DFT results

hexagonal Co3N (cobalt nitride) (P6_322), antimony at the cobalt position, substituted fraction x = 1/18; PBEsol; ΔE_sub: 1.82 eV